* CaC2-type CeC₂: r2SCAN (remark: metallic, and in good metals electrons carry most of the heat) Pugh ratio (K/G) 2.00, longitudinal wave velocity 4.82 km s⁻¹, transverse sound velocity 2.64 km s⁻¹, Debye sound velocity v_D 2.94 km s⁻¹, Debye temperature T_D 351 K, κ_min 0.90 W/mK